Simulation summary

Task: estimate the PBEsol result for TaWMo2 [Fm-3m].
Answer: cell volume V (Z = 4) 254.4 Å³

Q: What does r2SCAN give for hexagonal dinickel phosphide [P-62m, #189]?
A: The cell volume V is 98.01 Å³, the number of atoms in the cell is 9 and the volume per atom is 10.89 Å³.

Task: estimate the r2SCAN result for hexagonal Nb4GeB2P [P-6m2, #187].
Answer: cell volume V 116.4 Å³, number of atoms in the cell 8 and volume per atom 14.55 Å³

Task: estimate the PET-OMat-S+D3(BJ) (machine-learned potential) result for Cs2NaFeClF5 [I4mm].
Answer: cell volume V (20 atoms) 386.0 Å³

Task: estimate the PBEsol result for orthorhombic TaSiGe [Fmm2, #42].
Answer: cell volume V 181.6 Å³ and number of formula units Z 4

Task: estimate the r2SCAN result for Li3CaB6C6 [P-31m].
Answer: cell volume V (16 atoms) 151.7 Å³

Task: estimate the SevenNet-l3i5 (machine-learned potential) result for In2Ga3AlN6 [Cm].
Answer: cell volume V (Z = 2) 308.9 Å³ and volume per atom 12.87 Å³

Task: estimate the r2SCAN result for MoO3 [Fdd2].
Answer: cell volume V 1952 Å³, number of atoms in the cell 128 and volume per atom 15.25 Å³

Task: estimate the r²SCAN+rVV10 result for hexagonal La2Ru2Br [P-6m2, #187].
Answer: cell volume V (Z = 1) 135.8 Å³

Task: estimate the r²SCAN+rVV10 result for tetragonal BaSrS2 [P4/nmm, #129].
Answer: cell volume V (8 atoms) 240.5 Å³ and volume per atom 30.06 Å³

Q: What does r2SCAN give for monoclinic Ca8Pd2Sn [C2/m, #12]?
A: The cell volume V (Z = 2) is 685.1 Å³.

Q: What does PET-MAD-S 1.6 (machine-learned potential) give for tetragonal Ba2SeTe [P4/mmm, #123]?
A: The cell volume V is 160.3 Å³ and the number of formula units Z is 1.

Task: estimate the PET-OMAD-S (machine-learned potential) result for tetragonal NbV4Si3 [I4/mcm, #140].
Answer: cell volume V 428.9 Å³ and number of formula units Z 4

Task: estimate the PET-OMat-S (machine-learned potential) result for tetragonal Sn3Ge5 [I-42m, #121].
Answer: cell volume V 363.5 Å³ and number of atoms in the cell 16

Q: What does r2SCAN give for Y2TaN3O [Immm]?
A: The cell volume V is 189.7 Å³, the number of atoms in the cell is 14 and the volume per atom is 13.55 Å³.

Task: estimate the optB86b-vdW result for PbPtO4 [Cmmm].
Answer: cell volume V 154.8 Å³, number of formula units Z 2 and volume per atom 12.90 Å³